Calculated properties

We ran r2SCAN+rVV10 on Ag2MnAlTe4 (space group I-4) (at a temperature of 300 K) (remark: metallic, and in good metals electrons carry most of the heat; the lattice part leaves out scattering by electrons, so may be too high) and found that its lattice thermal conductivity is 1.7 W/mK, its monoisotopic lattice thermal conductivity is 1.7 W/mK, its phonon thermal conductivity for a grain size of 100 nm is 1.0 W/mK, its thermal diffusivity of the lattice is 1.3 mm²/s, its volumetric heat capacity at constant volume is 1.31 MJ/(m³ K) and its heat-capacity-weighted anharmonic phonon linewidth as a percentage of frequency is 2.8.

We ran r2SCAN+rVV10 on Pd(AsF6)2 (space group P-1) (at a temperature of 300 K) and found that its lattice thermal conductivity is 1.3 W/mK, its monoisotopic lattice thermal conductivity is 1.3 W/mK, its phonon thermal conductivity for a grain size of 100 nm is 1.1 W/mK, its thermal diffusivity of the lattice is 0.49 mm²/s, its volumetric heat capacity at constant volume is 2.63 MJ/(m³ K) and its heat-capacity-weighted anharmonic phonon linewidth as a percentage of frequency is 3.4.

We ran r²SCAN on Mg2GaSbN4 (space group Pmn21) (at a temperature of 300 K) and found that its lattice thermal conductivity is 63 W/mK, its monoisotopic lattice thermal conductivity is 66 W/mK, its phonon thermal conductivity for a grain size of 100 nm is 20 W/mK, its thermal diffusivity of the lattice is 27 mm²/s, its volumetric heat capacity at constant volume is 2.30 MJ/(m³ K) and its heat-capacity-weighted anharmonic phonon linewidth as a percentage of frequency is 0.43.

We ran r2SCAN+rVV10 on Ca2P2Se6 (space group R-3) (at 300 K) and found that its lattice thermal conductivity is 2.3 W/mK, its monoisotopic lattice thermal conductivity is 2.3 W/mK, its phonon thermal conductivity for a grain size of 100 nm is 1.7 W/mK, its thermal diffusivity of the lattice is 1.6 mm²/s, its volumetric heat capacity at constant volume is 1.41 MJ/(m³ K) and its heat-capacity-weighted anharmonic phonon linewidth as a percentage of frequency is 1.5.

When YSF (space group R-3m) (at a temperature of 300 K) is calculated with r²SCAN, the lattice thermal conductivity is 6.0 W/mK, the monoisotopic lattice thermal conductivity is 6.0 W/mK, the phonon thermal conductivity for a grain size of 100 nm is 4.3 W/mK, the thermal diffusivity of the lattice is 3.2 mm²/s, the volumetric heat capacity at constant volume is 1.90 MJ/(m³ K) and the heat-capacity-weighted anharmonic phonon linewidth as a percentage of frequency is 3.1.

When Ta4Ir5Sb5 (space group I-4) (at 300 K) is calculated with r²SCAN, the lattice thermal conductivity is 13 W/mK, the monoisotopic lattice thermal conductivity is 13 W/mK, the phonon thermal conductivity for a grain size of 100 nm is 6.1 W/mK, the thermal diffusivity of the lattice is 6.7 mm²/s, the volumetric heat capacity at constant volume is 1.88 MJ/(m³ K) and the heat-capacity-weighted anharmonic phonon linewidth as a percentage of frequency is 0.30.

When CsNp(PO4)2 (space group P-3) (at a temperature of 300 K) is calculated with r²SCAN, the lattice thermal conductivity κl in the c direction is 0.60 W/mK.

When Pr3AsS5Cl2 (space group Cc) (at a temperature of 300 K) is calculated with r²SCAN, the phonon thermal conductivity along the a axis is 0.86 W/mK, the lattice thermal conductivity along the b axis is 1.1 W/mK and the lattice thermal conductivity κl in the c direction is 1.4 W/mK.

We ran r2SCAN+U on Sr2NiSbO6 (space group I4/m) (at a temperature of 600 K) and found that its lattice thermal conductivity is 1.9 W/mK, its monoisotopic lattice thermal conductivity is 1.9 W/mK, its phonon thermal conductivity for a grain size of 100 nm is 1.8 W/mK, its thermal diffusivity of the lattice is 0.60 mm²/s, its volumetric heat capacity at constant volume is 3.21 MJ/(m³ K) and its heat-capacity-weighted anharmonic phonon linewidth as a percentage of frequency is 7.3.

We ran r²SCAN on Gd6WO12 (space group R-3) (at 600 K) and found that its lattice thermal conductivity is 2.2 W/mK, its monoisotopic lattice thermal conductivity is 2.2 W/mK, its phonon thermal conductivity for a grain size of 100 nm is 1.9 W/mK, its thermal diffusivity of the lattice is 0.81 mm²/s, its volumetric heat capacity at constant volume is 2.77 MJ/(m³ K) and its heat-capacity-weighted anharmonic phonon linewidth as a percentage of frequency is 5.7.

We ran r2SCAN+rVV10 on CaYBiSe4 (space group P2/m) (at a temperature of 600 K) and found that its lattice thermal conductivity is 1.7 W/mK, its monoisotopic lattice thermal conductivity is 1.7 W/mK, its phonon thermal conductivity for a grain size of 100 nm is 1.3 W/mK, its thermal diffusivity of the lattice is 1.1 mm²/s, its volumetric heat capacity at constant volume is 1.45 MJ/(m³ K) and its heat-capacity-weighted anharmonic phonon linewidth as a percentage of frequency is 4.0.

When zinc-blende BePo (at a temperature of 600 K) is calculated with r²SCAN, the lattice thermal conductivity is 19 W/mK, the monoisotopic lattice thermal conductivity is 19 W/mK, the phonon thermal conductivity for a grain size of 100 nm is 9.7 W/mK, the thermal diffusivity of the lattice is 12 mm²/s, the volumetric heat capacity at constant volume is 1.57 MJ/(m³ K) and the heat-capacity-weighted anharmonic phonon linewidth as a percentage of frequency is 1.7.

When FeRuTe4 (space group P2/m) (at a temperature of 300 K) is calculated with r²SCAN, the phonon thermal conductivity along the a axis is 18 W/mK, the lattice thermal conductivity along the b axis is 20 W/mK and the lattice thermal conductivity κl in the c direction is 17 W/mK.

We ran r²SCAN on RbBe2PH2 (space group Cmcm) (at a temperature of 300 K) and found that its lattice thermal conductivity is 5.1 W/mK, its monoisotopic lattice thermal conductivity is 5.1 W/mK, its phonon thermal conductivity for a grain size of 100 nm is 4.1 W/mK, its thermal diffusivity of the lattice is 3.4 mm²/s, its volumetric heat capacity at constant volume is 1.50 MJ/(m³ K) and its heat-capacity-weighted anharmonic phonon linewidth as a percentage of frequency is 2.4.

When AuScS2 (space group R-3m) (at a temperature of 600 K) is calculated with r²SCAN, the lattice thermal conductivity is 3.5 W/mK, the monoisotopic lattice thermal conductivity is 3.5 W/mK, the phonon thermal conductivity for a grain size of 100 nm is 2.7 W/mK, the thermal diffusivity of the lattice is 2.0 mm²/s, the volumetric heat capacity at constant volume is 1.77 MJ/(m³ K) and the heat-capacity-weighted anharmonic phonon linewidth as a percentage of frequency is 4.2.

When Sn5O6 (space group P21/c) (at a temperature of 600 K) is calculated with r2SCAN+rVV10, the lattice thermal conductivity is 2.1 W/mK, the monoisotopic lattice thermal conductivity is 2.1 W/mK, the phonon thermal conductivity for a grain size of 100 nm is 1.7 W/mK, the thermal diffusivity of the lattice is 0.94 mm²/s, the volumetric heat capacity at constant volume is 2.27 MJ/(m³ K) and the heat-capacity-weighted anharmonic phonon linewidth as a percentage of frequency is 3.7.

We ran r²SCAN on LaGaTeO6 (space group P-31c) (at a temperature of 300 K) and found that its lattice thermal conductivity is 7.0 W/mK, its monoisotopic lattice thermal conductivity is 7.0 W/mK, its phonon thermal conductivity for a grain size of 100 nm is 5.0 W/mK, its thermal diffusivity of the lattice is 3.0 mm²/s, its volumetric heat capacity at constant volume is 2.32 MJ/(m³ K) and its heat-capacity-weighted anharmonic phonon linewidth as a percentage of frequency is 1.5.

When AgIrF5 (space group C2/c) (at a temperature of 300 K) is calculated with r²SCAN, the phonon thermal conductivity along the a axis is 1.2 W/mK, the lattice thermal conductivity along the b axis is 0.45 W/mK and the lattice thermal conductivity κl in the c direction is 0.90 W/mK.

We ran r²SCAN on LiLaS2 (space group P21/c) (at a temperature of 300 K) and found that its phonon thermal conductivity along the a axis is 1.8 W/mK, its lattice thermal conductivity along the b axis is 1.7 W/mK and its lattice thermal conductivity κl in the c direction is 1.4 W/mK.

We ran r2SCAN+rVV10 on Sr2Ca3Sb4 (space group P21/c) (at 300 K) and found that its phonon thermal conductivity along the a axis is 0.82 W/mK, its lattice thermal conductivity along the b axis is 0.86 W/mK and its lattice thermal conductivity κl in the c direction is 0.85 W/mK.

We ran r²SCAN on Mg3MoN4 (space group Pmn21) (at 300 K) and found that its phonon thermal conductivity along the a axis is 41 W/mK, its lattice thermal conductivity along the b axis is 34 W/mK and its lattice thermal conductivity κl in the c direction is 43 W/mK.

We ran r²SCAN on Ca11Fe2N10 (space group Cm) (at a temperature of 300 K) and found that its lattice thermal conductivity is 2.9 W/mK, its monoisotopic lattice thermal conductivity is 2.9 W/mK, its phonon thermal conductivity for a grain size of 100 nm is 2.2 W/mK, its thermal diffusivity of the lattice is 1.5 mm²/s, its volumetric heat capacity at constant volume is 1.94 MJ/(m³ K) and its heat-capacity-weighted anharmonic phonon linewidth as a percentage of frequency is 2.2.

When Sr4TeSe3 (space group P2/c) (at a temperature of 600 K) is calculated with r2SCAN+rVV10, the phonon thermal conductivity along the a axis is 3.1 W/mK, the lattice thermal conductivity along the b axis is 2.9 W/mK and the lattice thermal conductivity κl in the c direction is 3.1 W/mK.

We ran r²SCAN on RbErO2 (space group R-3m) (at a temperature of 600 K) and found that its phonon thermal conductivity along the a axis is 4.7 W/mK, its lattice thermal conductivity along the b axis is 4.7 W/mK and its lattice thermal conductivity κl in the c direction is 2.3 W/mK.